- Sr$_{3}$CoNb$_{2}$O$_{9}$ (space group C2/m, monoclinic): r²SCAN+U mean Bader charge (Sr) 1.65 e, mean Bader charge (Co) 1.45 e, mean Bader charge (Nb) 2.82 e, mean Bader charge (O) -1.34 e
- BaSrLaAlO$_{5}$ (space group Ima2, orthorhombic): PBEsol, at the ground state's structure estimated depth of Ce³⁺'s 5d level below the conduction band 0.69 eV
- Zr$_{2}$GaSb (space group P2$_{1}$/m, monoclinic): DFT (r2SCAN) unscreened plasma energy of free electrons 2.86 eV, least unscreened plasma energy over polarisations 2.70 eV, lowest plasmon 16.51 eV, sunlight absorbed by an opaque piece 47 %, daylight through a 10 nm film 27 %, width of hyperbolic range 0.00 eV
- La$_{4}$As$_{2}$P (space group Cmcm, orthorhombic): r²SCAN+rVV10 states at the Fermi level 0.51 per eV per atom
- Ba2AgSi3 (space group Fddd), As on Si's site, site 16f at 0.12 0.47 0.12, in the growth that favours it most: r²SCAN with HSE06 band edges formation energy with Fermi level in mid gap 0.40 eV
- orthorhombic AlMnCa2Se5 (space group Cmc21): DFT (r2SCAN) highest phonon frequency 426 cm-1, mean phonon frequency 156 cm-1, Debye temperature of the mean phonon frequency 300 K, widest phonon gap 80 cm-1, zero point energy 29.1 meV/atom, isochoric specific heat at 298 K 0.380 J/(g K)
- Hf3BN2 (space group Immm): DFT (r2SCAN) rms displacement at 298 K (Hf, a) 0.052 Å, rms displacement at 298 K (Hf, b) 0.051 Å, rms displacement at 298 K (Hf, c) 0.051 Å, rms displacement at 298 K (B, a) 0.059 Å, rms displacement at 298 K (B, b) 0.058 Å, rms displacement at 298 K (B, c) 0.058 Å
- Mg$_{2}$AgSn (space group P4/mmm, tetragonal): DFT (r2SCAN) states at the Fermi level 0.31 per eV per atom
- SrAc$_{2}$HfO$_{6}$ (space group R3, rhombohedral): r²SCAN shifted to the HSE06 gap refractive index at long wavelengths 1.97, electronic permittivity 3.87, refractive index at 589 nm 2.00, birefringence at long wavelengths 0.024, birefringence at 589 nm 0.025, Abbe number 42
- NbMoTe$_{3}$I (space group Pmmn, orthorhombic): r²SCAN+rVV10 volume 26.8 Å³ per atom
- La2ZnCoO6 (space group R-3): r²SCAN+U bulk over shear modulus 2.88, longitudinal sound speed 5.95 km/s, transverse sound speed 2.90 km/s, mean sound speed 3.26 km/s, Debye temperature 428 K, minimum lattice thermal conductivity 1.3 W/(m K)
- Fm-3m Li2Te(111) on P63mc CdS(10-10): r²SCAN+rVV10 work of separation 0.453 J/m², shortest distance across 2.37 Å, interface dipole -1.78 eV
- Ag$_{2}$TiTeO$_{6}$ (space group R3, rhombohedral): DFT (r2SCAN) largest Pockels coefficient 4.44 pm/V, largest n3r 53.3 pm/V, largest n3r over the permittivity along the field 3.38 pm/V
- LaPdCuLi (space group R3m, rhombohedral), [11$\bar{2}$0]–[1$\bar{1}$00] shear strain: +2.4%: DFT (r2SCAN) density of states within about 0.2 eV of the Fermi level 0.453 states/eV per atom, mean Fermi velocity 4.648 10⁵ m/s, energy relative to the unstrained cell 0.966 meV/atom, shear stress 0.626 GPa
- C12H12N2O4S2 (space group C2/c): r²SCAN+rVV10 formation energy -0.25 eV per atom
- Ga$_{4}$Al$_{3}$P$_{7}$ (space group Imm2, orthorhombic), Ge$_\text{Ga}$ (site 1 of 2), 1-in-8 replacement: hybrid DFT (HSE06) computed widest gap near the Fermi level 1.752 eV, computed gap between filled and empty levels 0.000 eV
- V$_{2}$Al (space group Cmcm, orthorhombic), (010) in-plane biaxial strain of +3%: hybrid DFT (HSE06) density of states within about 0.2 eV of the Fermi level 0.592 states/eV per atom, energy relative to the unstrained cell 15.79 meV/atom, mean in-plane stress, positive in tension 6.088 GPa
- non-crystalline Al-P-Si-O (cation ratio Al:P:Si = 68:26:6): r²SCAN+rVV10 (remark: a learned potential made the glass) density 2.839 g/cm³, Young's modulus 101.101 GPa, mean coordination of the cations 4.318, mean bond length 1.722 Å, formation energy -2.968 eV/atom
- vanadia (space group C2/m, monoclinic), negative charge carriers (e⁻): HSE06 + spin-orbit coupling highest power factor over relaxation time (300 K) 8.6 ×10¹⁰ W/(m K² s), highest power factor over relaxation time (600 K) 17 ×10¹⁰ W/(m K² s), highest power factor over relaxation time (900 K) 20 ×10¹⁰ W/(m K² s)
- La$_{3}$Au$_{7}$Si$_{4}$ (space group C2/m, monoclinic): DFT (r2SCAN) resistivity times mean free path along worst axis 36.4 ×10⁻¹⁶ Ω m²
- SrRhIr (space group Imma): hybrid DFT (HSE06) computed band gap 0.00 eV
- amorphous Al76La24 oxide: r²SCAN+rVV10 (remark: a learned potential made the glass) density 4.124 g/cm³, Young's modulus 114.880 GPa, mean coordination of the cations 5.079, mean bond length 2.043 Å, formation energy -3.373 eV/atom
- Na$_{2}$PdIrF$_{8}$ (space group P$\bar{1}$, triclinic): DFT (r2SCAN) mean Bader basin volume (Na) 8.3 Å³, mean Bader basin volume (Pd) 18.2 Å³, mean Bader basin volume (Ir) 12.2 Å³, mean Bader basin volume (F) 15.0 Å³
- YPd$_{5}$Al$_{2}$ (space group I4/mmm, tetragonal): BEEF-vdW (remark: doubtful: it includes the strain energy of another functional's geometry) formation energy -0.91 eV per atom
- non-crystalline Ta$_{2}$O$_{5}$, C$_\text{Ta}$, average over sites: hybrid DFT (HSE06) (remark: this method missed its lab check; a learned potential made the glass; only 1 of 6 sites gave a value) vertical level above valence band (charge -2 to -1) 1.38 eV, vertical level below conduction band (charge -2 to -1) 3.46 eV
- BaCu$_{4}$Sb$_{2}$ (space group R$\bar{3}$m, rhombohedral): DFT (r2SCAN) quadrupole coupling size (Sb) 22.1 MHz, highest NQR line (Sb) 6.62 MHz
- MgH$_{2}$Se$_{2}$O$_{8}$ (space group P2$_{1}$/c, monoclinic), (010) facet, top layer half a layer of O, then Se, O, half a layer of O, O, H, Mg, H, O, 2 O, O, Se, Se, O, 2 O and O, from the bulk band edges: DFT (r2SCAN) surface electron affinity 5.74 eV
- LiSrBS$_{3}$ (space group Pnma, orthorhombic), p-type conduction: HSE06 + spin-orbit coupling highest power factor over relaxation time (300 K) 21 ×10¹⁰ W/(m K² s), highest power factor over relaxation time (600 K) 36 ×10¹⁰ W/(m K² s), highest power factor over relaxation time (900 K) 43 ×10¹⁰ W/(m K² s)
- KNaTiO$_{3}$ (space group C2/c, monoclinic): DFT (r2SCAN) quadrupole coupling size (Na) 1.54 MHz, highest NQR line (Na) 0.856 MHz, field gradient Vzz (Ti) 1.72 ×10²¹ V/m², field gradient's asymmetry (Ti) 0.05, quadrupole coupling size (Ti) 10.3 MHz, highest NQR line (Ti) 2.20 MHz
- Ba2UO2N2 (space group I4/mmm): hybrid DFT (HSE06) computed band gap 1.92 eV
- MgScZn$_{2}$ (space group Fm$\bar{3}$m, cubic): HSEsol volume 17.3 Å³ per atom
- Y$_{2}$Ni$_{4}$InSi$_{3}$ (space group P$\bar{4}$m2, tetragonal): DFT (r2SCAN) width of hyperbolic range 0.00 eV, mean interband ε2 from 800 to 2500 nm 26